DFT results

Crystal & Space group & Case & Method & Remark & Result \\
\hline
8H-SiC & P6$_{3}$mc & V$_{\mathrm{Si}}$, 2b position, (x, y, z) = (1/3, 2/3, 0.12), growth chemical potentials giving the defect its lowest E$_{form}$ & r²SCAN with HSE06 band edges & - & defect formation energy with E$_{F}$ halfway between the VBM and CBM 5.74 eV \\
monoclinic Cs$_{2}$RbHoF$_{6}$ & P2$_{1}$/c & - & HSE06 & 4f levels left out & theoretical energy band gap 8.52 eV \\
EuBiSb & Cmcm & - & r²SCAN+rVV10 & - & europium electric field gradient (V$_{zz}$) 2.03 ×10²¹ V/m²; quadrupole asymmetry parameter for europium 0.78; modulus of the europium nuclear quadrupole coupling e²Qq/h 44.4 MHz; highest-frequency Eu NQR line 12.2 MHz; bismuth electric field gradient (V$_{zz}$) -68.5 ×10²¹ V/m²; quadrupole asymmetry parameter for bismuth 0.04 \\
triclinic C$_{13}$H$_{16}$N$_{2}$O$_{6}$ & P-1 & - & HSE06 & - & theoretical direct band gap 4.49 eV; theoretical band gap with SOC 4.46 eV \\
orthorhombic MgCuZn$_{3}$ & Cmcm & - & r2SCAN & - & R(450 nm) 78 %; R(550 nm) 80 %; R(633 nm) 79 %; R(650 nm) 79 % \\
orthorhombic Nb$_{3}$Rh$_{3}$Pd$_{2}$ & Immm & - & r2SCAN & - & average Bader charge of Nb 1.18 e; average Bader charge of Rh -0.84 e; average Bader charge of Pd -0.51 e \\
Sn in place of Si at the interface of NiSi2(111) on Si(111), type B & - & 1.95×10¹⁴ per cm² & r2SCAN & an idealized interface; this method failed its lab check & ΔE (substituting for Si in bulk NiSi$_{2}$, relative to the main interface site) 0.83 eV \\
tetragonal Cu$_{9}$Ga$_{2}$Ge & P4/mmm & - & r2SCAN & - & Cu 3d partial density of states at the Fermi level per eV per Cu atom 0.10; Ga 4s partial density of states at the Fermi level per eV per Ga atom 0.092; Ga 4p partial density of states at the Fermi level per eV per Ga atom 0.45; Ge 4s partial density of states at the Fermi level per eV per Ge atom 0.091; Ge 4p partial density of states at the Fermi level per eV per Ge atom 0.49 \\
monoclinic Ra$_{2}$CeNbO$_{6}$ & C2/m & - & r²SCAN+U & - & distance to the convex hull 0.0 meV per atom; mass per unit volume 7.84 g/cm³ \\
triclinic Sr$_{3}$Te$_{4}$O$_{11}$ & P-1 & - & r2SCAN & - & spontaneous polarization 0.0 μC/cm² \\
monoclinic C$_{14}$H$_{19}$NO & P2$_{1}$ & - & r²SCAN+rVV10 & - & N 2p electron count per atom (filled states) 3.6; occupied N 2p band centre relative to the VBM -3.02 eV \\
tetragonal Hf$_{4}$FeIr$_{3}$ & I4/mmm & neutral Fe$_{\mathrm{Hf}}$, 32-atom host supercell, chemical potentials taken from the elemental phases & PBEsol & - & E$_{form}$ 1.91 eV \\
amorphous Zr57Hf33Nb10 oxide & - & - & r²SCAN+rVV10 & a learned potential made the glass; this method failed its lab check; its conductivities tend to be low & thermal conductivity (Allen-Feldman, 300 K) 0.906 W/mK; thermal diffusivity at 300 K 0.367 mm²/s \\
orthorhombic VRhPt & Cmcm & - & r2SCAN & metallic, and in good metals electrons carry most of the heat & K/G 2.38; longitudinal elastic wave velocity (v$_{l}$) 5.48 km/s; transverse elastic wave velocity v$_{t}$ 2.84 km/s; average speed of sound 3.18 km/s; Debye temperature (Θ$_{D}$) 394 K; κ$_{ph}$,min 1.1 W/mK \\
rhombohedral Li$_{4}$RaP$_{2}$ & R-3m & - & r²SCAN shifted to the HSE06 gap & - & theoretical absorption edge offset above E$_{g}$ 0.64 eV; direct absorption onset at α = 10 μm⁻¹ 2.06 eV; linear absorption coefficient (direct transitions, 589 nm) 12 per μm; maximum theoretical PV efficiency for a 0.5-micrometer-thick absorber (direct absorption only) 15.2 % \\
PbSe3 & P21/m & holes & r²SCAN+SOC & The undoped crystal's own electrons and holes change the coefficient by 10 μV/K or more up to 10¹⁸ per cm³ at 300 K, up to 10¹⁹ at 600 K and up to 10²⁰ at 900 K, and the second set's often at heavier doping and lower temperature too. Those values hang on the gap, and on giving electrons and holes the same relaxation time. r2SCAN usually makes a gap too narrow. HSE06 gives these bands a gap of 0.39 eV & peak thermoelectric power factor per relaxation time at 300 K 26 ×10¹⁰ W/(m K² s); peak thermoelectric power factor per relaxation time at 600 K 54 ×10¹⁰ W/(m K² s); peak thermoelectric power factor per relaxation time at 900 K 73 ×10¹⁰ W/(m K² s) \\
trigonal Rh$_{3}$NiGa$_{2}$ & P-3m1 & - & vdW-DF2 & - & average DOS within approximately ±0.2 eV of the Fermi level 0.814 states/eV per atom; spin polarisation in the vicinity of the Fermi level -46.19 %; largest single-site spin moment (m$_{max}$) 0.676 Bohr magnetons \\
K2CoNpO6 & I4/mmm & - & r²SCAN+U shifted to the HSE06 gap & - & refractive index for 589 nm light polarised normal to the c axis 2.71; refractive index n$_{c}$ at 589 nm 2.05 \\
tetragonal MoMnAs & P4/nmm & under uniaxial strain of +1.5% in the [100] direction & r2SCAN & - & average DOS within approximately ±0.4 eV of the Fermi level 0.563 states/eV per atom; largest single-site spin moment (m$_{max}$) 3.569 Bohr magnetons \\
trigonal CsLiSnCl$_{6}$ & P312 & - & HSE06 & - & theoretical energy band gap 4.47 eV \\
rhombohedral Mg$_{4}$PtSi$_{2}$ & R-3m & - & r2SCAN & - & first-neighbor distance r(Pt–Si) 2.37 Å; first-neighbor distance r(Mg–Si) 2.71 Å; first-neighbor distance r(Mg–Pt) 2.77 Å \\
Re3MoO12 & Pmmm & Ta substituting for Re (site 1 of 2), 1 in 6 & SCAN & doubtful: it includes the strain energy of another functional's geometry & ΔE$_{sub}$ -4.50 eV \\
glassy Ge$_{18}$Sb$_{26}$Se$_{56}$ & - & - & r²SCAN+rVV10 & a learned potential made the glass & harmonic vibrational heat capacity per unit mass at 100 K 0.205 J g⁻¹ K⁻¹; harmonic vibrational heat capacity per unit mass at 150 K 0.239 J g⁻¹ K⁻¹; harmonic vibrational heat capacity per unit mass at 200 K 0.255 J g⁻¹ K⁻¹; harmonic vibrational heat capacity per unit mass at 250 K 0.264 J g⁻¹ K⁻¹; harmonic vibrational heat capacity per unit mass at 300 K 0.269 J g⁻¹ K⁻¹; harmonic vibrational heat capacity per unit mass at 400 K 0.274 J g⁻¹ K⁻¹ \\
triclinic Sr$_{8}$MgMn$_{6}$O$_{20}$ & P1 & - & r²SCAN+U & - & mean atoms-in-molecules (AIM) basin volume for Sr 16.4 Å^3; mean atoms-in-molecules (AIM) basin volume for Mg 5.1 Å^3; mean atoms-in-molecules (AIM) basin volume for Mn 7.2 Å^3; mean atoms-in-molecules (AIM) basin volume for O 13.8 Å^3 \\
A15 Zr$_{3}$Au & - & (110) face, terminated by Zr over Zr and Zr & r2SCAN & - & E$_{vac}$ − E$_{F}$ 3.29 eV \\
Ag2CdSnSe3S & Cm & F on S's site, in the growth that favours it most & r²SCAN+rVV10 with HSE06 band edges & - & defect formation energy with E$_{F}$ halfway between the VBM and CBM 1.14 eV \\
In(001)/1L-InSe & - & - & r²SCAN+rVV10 & - & ideal work of separation (unrelaxed) 0.309 J/m2; interfacial separation d$_{int}$ 3.27 Å; WF of the contact 4.05 eV; vacuum-level shift ΔE$_{vac}$ upon sheet adsorption 0.163 eV \\
monoclinic UTeO$_{6}$ & P2$_{1}$/c & - & r2SCAN & - & U 6d electron count per atom (filled states) 1.7; occupied U 6d band centre relative to the VBM -3.31 eV; U 5f electron count per atom (filled states) 2.4; occupied U 5f band centre relative to the VBM -2.15 eV; Te 5s electron count per atom (filled states) 0.7; occupied Te 5s band centre relative to the VBM -9.58 eV \\
monoclinic C$_{14}$H$_{12}$N$_{4}$PbS$_{2}$ & Pc & - & r²SCAN+rVV10 shifted to the HSE06 gap & - & direct absorption onset at α = 1 μm⁻¹ 4.19 eV; theoretical absorption edge offset above E$_{g}$ 0.16 eV; direct absorption onset at α = 10 μm⁻¹ 5.16 eV; linear absorption coefficient (direct transitions, 589 nm) 0.00 per μm; maximum theoretical PV efficiency for a 0.5-micrometer-thick absorber (direct absorption only) 0.0 % \\
ZnCrVO4 & Imma & - & HSE06 & - & size of the largest magnetic moment inside any chromium atomic sphere 2.46 Bohr magnetons; size of the largest magnetic moment inside any vanadium atomic sphere 1.53 Bohr magnetons \\
monoclinic PbFe$_{2}$V$_{2}$O$_{8}$F$_{2}$ & C2/m & - & r²SCAN+U shifted to the HSE06 gap & - & n$_{∞}$ 2.10; high-frequency dielectric constant 4.43; real refractive index (589 nm) 2.19; long-wavelength refractive-index anisotropy 0.201; optical birefringence at 589 nm 0.231; Abbe number V$_{d}$ 16 \\
orthorhombic Sr$_{2}$Ta$_{2}$O$_{7}$ & Cmc2$_{1}$ & - & r2SCAN & - & electron Fröhlich coupling constant 3.54; electron polaron stabilization energy 221 meV; conduction-band polaron mass 2.1 m_e; hole Fröhlich coupling constant 5.77; effective longitudinal optical phonon frequency 60 meV \\